Computed values

With HSE06 hybrid DFT, we obtain for CsBaMnO4 (space group Pnma, no. 62) a calculated band gap of 3.46 eV.